DFT results

InSnO3Br [Pmmm]
functional: GGA-PBE
cell volume (Z = 1): 101.3 Å³

ZrAuGe2 [P4/mmm]
functional: GGA-PBEsol
cell volume: 69.66 Å³
number of atoms in the cell: 4

WHfN2 [#62]
functional: r2SCAN meta-GGA
cell volume (Z = 4): 174.1 Å³
volume per atom: 10.88 Å³

CoRuScP2 [#119]
functional: r2SCAN meta-GGA
cell volume (Z = 2): 135.9 Å³

InCuLa4 [#123]
functional: HSE03
remark: doubtful: it relaxed to a cell whose proportions differ from the given one's by over 8%
cell volume: 194.3 Å³
number of formula units Z: 1

Ag2Ni4MoTi [#115]
functional: r2SCAN meta-GGA
cell volume: 108.0 Å³
number of formula units Z: 1

RuRbCsCl4Br2 [#119]
functional: DFT-LDA
cell volume: 473.7 Å³
number of atoms in the cell: 18
volume per atom: 26.31 Å³

InGaMgSe2STe [#1]
functional: r2SCAN meta-GGA
cell volume (7 atoms): 195.5 Å³

HgCu2SiTeS3 [#8]
functional: r2SCAN meta-GGA
cell volume (16 atoms): 340.3 Å³

ZrVMnOs [F-43m]
functional: SevenNet-0 (machine-learned potential)
cell volume: 245.4 Å³
number of formula units Z: 4

CsVOF3 [P4bm]
functional: r2SCAN meta-GGA
cell volume (Z = 2): 195.5 Å³

Ni3Bi2Se2 [C2/m]
functional: GGA-PBE
cell volume: 556.9 Å³
number of atoms in the cell: 28

CuMo3 [#223]
functional: MACE-MPA-0 (machine-learned potential)
cell volume (Z = 2): 121.2 Å³

CuNi2O4 [Fd-3m]
functional: r2SCAN meta-GGA
cell volume: 533.7 Å³
number of formula units Z: 8

HfSiO4 [#141]
functional: GGA-PBEsol
cell volume (24 atoms): 258.5 Å³

ReBi3Ba4O12 [#161]
functional: r2SCAN meta-GGA
cell volume (hexagonal axes): 2111 Å³
number of formula units Z: 6

Gd3CHSe2 [#194]
functional: GGA-PBE
cell volume (Z = 2): 272.0 Å³

Hf3Er4O12 [#2]
functional: r2SCAN meta-GGA
cell volume (Z = 1): 243.4 Å³
volume per atom: 12.81 Å³

PdNi2Sc6 [#71]
functional: r2SCAN meta-GGA
cell volume (36 atoms): 692.3 Å³
volume per atom: 19.23 Å³

TeO2 [#43]
functional: HSE06 hybrid DFT
cell volume (24 atoms): 393.8 Å³

WGeSi [#107]
functional: r2SCAN meta-GGA
cell volume (6 atoms): 85.32 Å³

Ge3S2Se [#139]
functional: SevenNet-0 (machine-learned potential)
cell volume: 256.0 Å³
number of atoms in the cell: 12

antiperovskite PbCa3O [#221]
functional: optB88-vdW
cell volume: 112.7 Å³
number of formula units Z: 1

Mg2HgZn2Se5 [I-4m2]
functional: r²SCAN+D4+SOC
cell volume: 501.7 Å³
number of atoms in the cell: 20
volume per atom: 25.09 Å³